First-principles data

Task: estimate the r2SCAN meta-GGA result for strontium pyrotantalate [Cmcm].
Answer: K0 141 GPa

Task: estimate the r2SCAN meta-GGA result for Ti2In2N [R-3m].
Answer: K0 113 GPa

Task: estimate the r2SCAN meta-GGA result for ScZr2Rh9 [P4/mmm].
Answer: K0 221 GPa

Q: What does PET-OMat-S (machine-learned potential) give for MnCrP2 [P63/mmc] (cell parameters taken from MnWP2)?
A: The K0 is 36 GPa.

Task: estimate the r2SCAN+rVV10 result for ordered Ba0.5Sr0.5Te0.5Se0.5 [R3m].
Answer: K0 38 GPa

Q: What does DFT (PBEsol) give for Ba2SrBi2 [P-3m1]?
A: The K0 is 27 GPa.

Task: estimate the r2SCAN meta-GGA result for SrEr2O4 [Pnma].
Answer: K0 131 GPa

Q: What does DFT (PBEsol) give for V4CN [P-3m1]?
A: The K0 is 244 GPa.

Task: estimate the MACE-MPA-0 (machine-learned potential) result for LaSrMg4 [F-43m].
Answer: K0 28 GPa

Task: estimate the r2SCAN meta-GGA result for LaSc5Ru6 [Immm].
Answer: K0 140 GPa

Q: What does PET-OMAD-S (machine-learned potential) give for RbIrS2 [R3m]?
A: The K0 is 75 GPa.

Q: What does DFT (PBEsol) give for Cu2In3Bi2 [C2/m]?
A: The K0 is 63 GPa.